Simulation summary

1. cubic Mn11Si5 [No. 221]: r2SCAN volume dependence of the magnetic moment, ∂ln m/∂ln V 1.50, bulk modulus B 213 GPa
2. orthorhombic Sc3RuPd2Ge3 [No. 38]: r2SCAN volume 17 Å³ per atom
3. monoclinic RbZn4(BO3)3 [No. 13], N-on-O substitution, 4g site at (0.27, 0.3, 0.04): r2SCAN with HSE06 band edges free-to-bound emission linewidth at 300 K (electron capture in charge state 0) 0.74 eV
4. orthorhombic AlTiSe3 [No. 19]: r2SCAN+U+rVV10 density 4.59 g/cm³, energy above the convex hull of competing phases 7 meV atom⁻¹
5. monoclinic CoSeO4·H2O [No. 15], temperature: 300 K: r2SCAN+U wavenumber below which vibrational modes carry 50% of the heat current 60 cm⁻¹
6. NiPtS2Cl2 [P-3m1]: HSE06 calculated direct band gap 2.76 eV
7. triclinic C8H14F2O5 [No. 2]: r2SCAN+rVV10 elastic constant C24 3.0 GPa, elastic constant C25 6.2 GPa, elastic constant C26 9.5 GPa, elastic constant C34 4.3 GPa, elastic constant C35 0.5 GPa, elastic constant C36 1.0 GPa
8. monolayer antimonene on ZrC(100): r2SCAN+rVV10 (remark: the sheet didn't stay whole) energy per unit area to separate the interface into unrelaxed slabs 1.20 J/m2, work function Φ of the contact 4.13 eV, vacuum level shift on adding the 2D layer 0.212 eV
9. triclinic Sn7Te3S10Cl8 [No. 1]: r2SCAN optical dielectric constant 6.05
10. monoclinic Y2GeO5 [No. 15]: HSE06 calculated direct band gap 5.89 eV
11. Na6MoAs4 [P63mc]: r2SCAN + SOC valence-band spin splitting 0.00 meV, SOC-induced conduction-band spin splitting 0.00 meV
12. tetragonal Nb2MoGa2 [No. 127]: r2SCAN ε_2 at 0.5 eV excluding the intraband (Drude) term 93, ε_2 at 0.75 eV excluding the intraband (Drude) term 53, ε_2 at 1 eV excluding the intraband (Drude) term 39, ε_2 at 1.25 eV excluding the intraband (Drude) term 31, ε_2 at 1.5 eV excluding the intraband (Drude) term 23, ε_2 at 2 eV excluding the intraband (Drude) term 25